Cu2PTi (#141) by r²SCAN -> room-temperature resistivity 39 micro-ohm cm
CdSe8Zn7 (#216), free holes by HSE06 + SOC -> maximum S²σ/τ at 300 K for abs(S) ≥ 100 μV/K 7.0 ×10¹⁰ W/(m K² s)
Au3Bi4La3 (#220) by r2SCAN+rVV10 -> bulk modulus B 74 GPa
trigonal titanium diselenide (0001) on cubic zirconium dodecaboride (111) by r2SCAN+rVV10 -> W_sep 0.898 J/m2, smallest cross-interface atomic separation 2.05 Å, contact potential difference 0.0930 eV
Al2S5SeZn3 (#8), temperature: 300 by HSE06 -> phonon thermal conductivity in the direction of highest conductivity at 300 K from HSE06 Boltzmann transport calculations 10.59 W/m-K, average lattice thermal conductivity without isotope scattering at 300 K from the Boltzmann transport equation using HSE06 10.23 W/m-K, proportion of heat-carrying phonon scattering due to 4-phonon interactions at 300 K (Peierls-Boltzmann equation, HSE06 hybrid functional) 8.1 %, κ-weighted median phonon MFP (HSE06, BTE, 300 K) 162.2 nm, κ_L along a at 300 K (HSE06, BTE) 10.56 W/m-K, κ_ph,b (300 K, HSE06 BTE) 10.33 W/m-K
ErMoO6Sr2 (#14), (111) surface by r²SCAN -> surface energy 1.1 J/m2
Al4Fe5V (#123) by r²SCAN -> volume-normalised absorption cross-section of a small spherical particle in water over 400–700 nm 11 μm²/μm³, volume-normalised absorption cross-section of a small spherical particle in water over 700–1350 nm 4.0 μm²/μm³
Cd7S5SeTe (#160) by MACE-MPA-0 (machine-learned potential) -> lowest Γ-point phonon frequency excluding acoustic modes (imaginary reported as negative) 26.73 cm⁻¹
WNi9In2 (P4/mmm) by r²SCAN -> real part of the dielectric constant at a wavelength of 633 nm -7.8, imaginary permittivity ε″ at 633 nm 24
HfTi6Nb (Amm2) by r²SCAN -> average Hf Bader charge -0.31 e, average Ti Bader charge 0.34 e, average Nb Bader charge -1.75 e
melt-quenched amorphous Ta2O5, F incorporated on the O site by HSE06 (remark: this method failed its lab check; a learned potential made the glass; the carrier often lies away from the defect) -> CTL standard deviation across sites, (0/-1), relative to E_VBM 0.16 eV, CTL standard deviation across sites, (+1/-1), relative to E_VBM 0.10 eV
BiScO3 (C2/c) by r²SCAN -> O a-axis RMS displacement at 298 K 0.099 Å, b-axis RMS displacement of O at 298 K 0.095 Å, u_rms of O along c at 298 K 0.092 Å
Al4Ge2NiSr2 (#139) by r²SCAN -> volume-normalised absorption cross-section of a small spherical particle in water over 400–700 nm 9.5 μm²/μm³, volume-normalised absorption cross-section of a small spherical particle in water over 700–1350 nm 3.6 μm²/μm³
I4PuSc (#10) by r2SCAN+rVV10 -> NN Sc–I separation 2.99 Å, NN Pu–I separation 3.13 Å
GeTh2 (#140), (110) surface, outermost layer 2 Th, subsurface Th by r²SCAN -> work function Φ 2.7 eV
C22H28MnN6O10S2 (P-1) by r2SCAN+rVV10 -> saturation magnetization 0.088 T